DFT results

r2SCAN run on Ti3Ta3N (Fd-3m) finished: titanium electric field gradient (Vzz) = -1.27 ×10²¹ V/m², quadrupole asymmetry parameter for titanium = 0.20, abs(CQ) for Ti = 7.56 MHz, highest zero-field quadrupole resonance frequency of the Ti nuclei = 1.61 MHz, nitrogen electric field gradient (Vzz) = 0.32 ×10²¹ V/m², quadrupole asymmetry parameter for nitrogen = 0.00
r2SCAN run on Li2InSn (Pmmn) finished: lithium electric field gradient (Vzz) = -0.01 ×10²¹ V/m², indium electric field gradient (Vzz) = 2.21 ×10²¹ V/m², quadrupole asymmetry parameter for indium = 0.15, abs(CQ) for In = 41.3 MHz, highest zero-field quadrupole resonance frequency of the In nuclei = 6.87 MHz, tin electric field gradient (Vzz) = 4.46 ×10²¹ V/m²
r2SCAN run on Na2Ru(NO)(NO2)4(OH)·2H2O (C2/m) finished: ruthenium electric field gradient (Vzz) = -1.11 ×10²¹ V/m², quadrupole asymmetry parameter for ruthenium = 0.77, abs(CQ) for Ru = 12.3 MHz, highest zero-field quadrupole resonance frequency of the Ru nuclei = 3.38 MHz
r2SCAN+U run on NaAgCrCl6 (C2) finished: sodium electric field gradient (Vzz) = -0.187 ×10²¹ V/m², quadrupole asymmetry parameter for sodium = 0.05, abs(CQ) for Na = 0.469 MHz, highest zero-field quadrupole resonance frequency of the Na nuclei = 0.235 MHz, silver electric field gradient (Vzz) = -12.4 ×10²¹ V/m², quadrupole asymmetry parameter for silver = 0.14
r2SCAN run on FeTeS (Pmn2_1) finished: iron electric field gradient (Vzz) = -2.61 ×10²¹ V/m², quadrupole asymmetry parameter for iron = 0.25, tellurium electric field gradient (Vzz) = 49.9 ×10²¹ V/m², quadrupole asymmetry parameter for tellurium = 0.16, sulfur electric field gradient (Vzz) = 10.5 ×10²¹ V/m², quadrupole asymmetry parameter for sulfur = 0.42
r2SCAN run on UPdCu4 (F-43m) finished: palladium electric field gradient (Vzz) = 0.46 ×10²¹ V/m², quadrupole asymmetry parameter for palladium = 0.91, abs(CQ) for Pd = 7.38 MHz, highest zero-field quadrupole resonance frequency of the Pd nuclei = 1.98 MHz, copper electric field gradient (Vzz) = -4.47 ×10²¹ V/m², quadrupole asymmetry parameter for copper = 0.06
r2SCAN run on HfRhCuZn (I-4m2) finished: hafnium electric field gradient (Vzz) = 1.38 ×10²¹ V/m², quadrupole asymmetry parameter for hafnium = 0.00, abs(CQ) for Hf = 113 MHz, highest zero-field quadrupole resonance frequency of the Hf nuclei = 24.2 MHz, rhodium electric field gradient (Vzz) = -7.32 ×10²¹ V/m², quadrupole asymmetry parameter for rhodium = 0.00
r2SCAN run on BaFeN3 (C2/m) finished: barium electric field gradient (Vzz) = 4.02 ×10²¹ V/m², quadrupole asymmetry parameter for barium = 0.49, abs(CQ) for Ba = 22.9 MHz, highest zero-field quadrupole resonance frequency of the Ba nuclei = 11.9 MHz, iron electric field gradient (Vzz) = 10.7 ×10²¹ V/m², quadrupole asymmetry parameter for iron = 0.92
r2SCAN run on La6ZnAl5 (Cmmm) finished: zinc electric field gradient (Vzz) = 0.57 ×10²¹ V/m², quadrupole asymmetry parameter for zinc = 0.38, abs(CQ) for Zn = 1.67 MHz, highest zero-field quadrupole resonance frequency of the Zn nuclei = 0.489 MHz
r2SCAN+rVV10 run on CsInSb (C2/m) finished: cesium electric field gradient (Vzz) = -0.33 ×10²¹ V/m², quadrupole asymmetry parameter for cesium = 0.36, abs(CQ) for Cs = 0.028 MHz, highest zero-field quadrupole resonance frequency of the Cs nuclei = 0.006 MHz, indium electric field gradient (Vzz) = -3.91 ×10²¹ V/m², quadrupole asymmetry parameter for indium = 1
r2SCAN+U run on K2NpSnO6 (Fm-3m) finished: potassium electric field gradient (Vzz) = 0.00 ×10²¹ V/m², tin electric field gradient (Vzz) = 0.021 ×10²¹ V/m², quadrupole asymmetry parameter for tin = 0.00, oxygen electric field gradient (Vzz) = 7.79 ×10²¹ V/m², quadrupole asymmetry parameter for oxygen = 0.00, abs(CQ) for O = 4.82 MHz
r2SCAN run on Mg2Rh3Te (P-3m1) finished: magnesium electric field gradient (Vzz) = 0.03 ×10²¹ V/m², tellurium electric field gradient (Vzz) = -1.32 ×10²¹ V/m², quadrupole asymmetry parameter for tellurium = 0.00
r2SCAN run on YFe2Ga2B (P4/mmm) finished: yttrium electric field gradient (Vzz) = -4.83 ×10²¹ V/m², quadrupole asymmetry parameter for yttrium = 0.39, iron electric field gradient (Vzz) = -6.01 ×10²¹ V/m², quadrupole asymmetry parameter for iron = 0.29, gallium electric field gradient (Vzz) = 0.28 ×10²¹ V/m², quadrupole asymmetry parameter for gallium = 0.54
r2SCAN+U run on CaNpZrO6 (P-31c) finished: calcium electric field gradient (Vzz) = 0.64 ×10²¹ V/m², quadrupole asymmetry parameter for calcium = 0.00, abs(CQ) for Ca = 0.635 MHz, highest zero-field quadrupole resonance frequency of the Ca nuclei = 0.136 MHz, zirconium electric field gradient (Vzz) = 7.76 ×10²¹ V/m², quadrupole asymmetry parameter for zirconium = 0.00
r2SCAN run on TlYV2O8 (I-4m2) finished: thallium electric field gradient (Vzz) = 12.3 ×10²¹ V/m², quadrupole asymmetry parameter for thallium = 0.00, yttrium electric field gradient (Vzz) = 7.34 ×10²¹ V/m², quadrupole asymmetry parameter for yttrium = 0.00
r2SCAN+rVV10 run on RbLiZrTe3 (P21/m) finished: rubidium electric field gradient (Vzz) = -1.65 ×10²¹ V/m², quadrupole asymmetry parameter for rubidium = 0.28, abs(CQ) for Rb = 5.33 MHz, highest zero-field quadrupole resonance frequency of the Rb nuclei = 2.70 MHz, lithium electric field gradient (Vzz) = 0.018 ×10²¹ V/m², quadrupole asymmetry parameter for lithium = 0.05
r2SCAN run on Ta2Ru5SnB2 (P4/mbm) finished: boron electric field gradient (Vzz) = 0.27 ×10²¹ V/m², quadrupole asymmetry parameter for boron = 0.64, abs(CQ) for B = 0.262 MHz, highest zero-field quadrupole resonance frequency of the B nuclei = 0.140 MHz
r2SCAN+rVV10 run on BiPd2Te2 (P63/mmc) finished: bismuth electric field gradient (Vzz) = 38.4 ×10²¹ V/m², quadrupole asymmetry parameter for bismuth = 0.00, abs(CQ) for Bi = 392 MHz, highest zero-field quadrupole resonance frequency of the Bi nuclei = 65.4 MHz, palladium electric field gradient (Vzz) = 0.72 ×10²¹ V/m², quadrupole asymmetry parameter for palladium = 0.00
r2SCAN run on K3SmSi2O7 (P63/mcm) finished: silicon electric field gradient (Vzz) = 2.58 ×10²¹ V/m², quadrupole asymmetry parameter for silicon = 0.11
r2SCAN+U+rVV10 run on K3NaVCl6 (R-3c) finished: chlorine electric field gradient (Vzz) = 4.85 ×10²¹ V/m², quadrupole asymmetry parameter for chlorine = 0.22, abs(CQ) for Cl = 9.59 MHz, highest zero-field quadrupole resonance frequency of the Cl nuclei = 4.83 MHz
r2SCAN run on zircon-type PrVO4 finished: vanadium electric field gradient (Vzz) = -4.15 ×10²¹ V/m², quadrupole asymmetry parameter for vanadium = 0.00, abs(CQ) for V = 5.22 MHz, highest zero-field quadrupole resonance frequency of the V nuclei = 1.12 MHz, oxygen electric field gradient (Vzz) = 1.98 ×10²¹ V/m², quadrupole asymmetry parameter for oxygen = 0.54
r2SCAN run on Ti6Sn2ON (C2/m) finished: nitrogen electric field gradient (Vzz) = -2.29 ×10²¹ V/m², quadrupole asymmetry parameter for nitrogen = 0.29, abs(CQ) for N = 1.13 MHz, highest zero-field quadrupole resonance frequency of the N nuclei = 0.931 MHz
r2SCAN run on LiPbBiF8 (I-4) finished: bismuth electric field gradient (Vzz) = -4.14 ×10²¹ V/m², quadrupole asymmetry parameter for bismuth = 0.00, abs(CQ) for Bi = 42.2 MHz, highest zero-field quadrupole resonance frequency of the Bi nuclei = 7.03 MHz
r2SCAN run on VCu5Au6 (Immm) finished: vanadium electric field gradient (Vzz) = 0.93 ×10²¹ V/m², abs(CQ) for V = 1.17 MHz, highest zero-field quadrupole resonance frequency of the V nuclei = 0.243 MHz
r2SCAN run on PdGe4 (Ccce) finished: palladium electric field gradient (Vzz) = -1.87 ×10²¹ V/m², quadrupole asymmetry parameter for palladium = 0.30, abs(CQ) for Pd = 29.8 MHz, highest zero-field quadrupole resonance frequency of the Pd nuclei = 8.78 MHz, germanium electric field gradient (Vzz) = -2.08 ×10²¹ V/m², quadrupole asymmetry parameter for germanium = 0.58
r2SCAN run on Fe2AsP3 (Pm) finished: arsenic electric field gradient (Vzz) = -18.3 ×10²¹ V/m², quadrupole asymmetry parameter for arsenic = 0.88, abs(CQ) for As = 138 MHz, highest zero-field quadrupole resonance frequency of the As nuclei = 77.3 MHz
r2SCAN+rVV10 run on CsHgIBr2 (P2_1/m) finished: cesium electric field gradient (Vzz) = 1.47 ×10²¹ V/m², quadrupole asymmetry parameter for cesium = 0.90, abs(CQ) for Cs = 0.122 MHz, highest zero-field quadrupole resonance frequency of the Cs nuclei = 0.024 MHz, iodine electric field gradient (Vzz) = 70.0 ×10²¹ V/m², quadrupole asymmetry parameter for iodine = 0.02
r2SCAN run on Ag2Zr(SeO3)2F2 (Cmce) finished: zirconium electric field gradient (Vzz) = -1.97 ×10²¹ V/m², quadrupole asymmetry parameter for zirconium = 0.13, abs(CQ) for Zr = 8.38 MHz, highest zero-field quadrupole resonance frequency of the Zr nuclei = 2.51 MHz
r2SCAN+rVV10 run on K4AuOBr (Cmcm) finished: oxygen electric field gradient (Vzz) = 1.33 ×10²¹ V/m², quadrupole asymmetry parameter for oxygen = 0.01, abs(CQ) for O = 0.826 MHz, highest zero-field quadrupole resonance frequency of the O nuclei = 0.248 MHz, bromine electric field gradient (Vzz) = -1.95 ×10²¹ V/m², quadrupole asymmetry parameter for bromine = 0.03
r2SCAN+U run on AgCoO2 (P6_3/mmc) finished: cobalt electric field gradient (Vzz) = -0.23 ×10²¹ V/m², quadrupole asymmetry parameter for cobalt = 0.00, abs(CQ) for Co = 2.35 MHz, highest zero-field quadrupole resonance frequency of the Co nuclei = 0.503 MHz
r2SCAN run on CaZn3Si (Imma) finished: calcium electric field gradient (Vzz) = 0.73 ×10²¹ V/m², quadrupole asymmetry parameter for calcium = 0.15, abs(CQ) for Ca = 0.717 MHz, highest zero-field quadrupole resonance frequency of the Ca nuclei = 0.153 MHz, silicon electric field gradient (Vzz) = -1.17 ×10²¹ V/m², quadrupole asymmetry parameter for silicon = 0.99
r2SCAN+rVV10 run on Na2Tl3Br5 (C2/m) finished: sodium electric field gradient (Vzz) = -0.27 ×10²¹ V/m², quadrupole asymmetry parameter for sodium = 0.76, abs(CQ) for Na = 0.673 MHz, highest zero-field quadrupole resonance frequency of the Na nuclei = 0.368 MHz